compound & space group & functional & result \\
\hline
MgPb5SSe5 & P2/m & r2SCAN & unit cell volume (Z = 1) 330.8 Å³ \\
carbon diselenide (CSe$_2$) & P4$_2$/mnm & r2SCAN+D3(BJ) & unit cell volume (Z = 2) 185.7 Å³ \\
Se$_5$SnTeW$_2$ & Cm & rVV10 & unit cell volume (Z = 2) 445.3 Å³ \\
arsenic(III) oxide (As$_2$O$_3$) & P-3m1 & PBE+D3(BJ) & unit cell volume 58.54 Å³; number of formula units Z 1 \\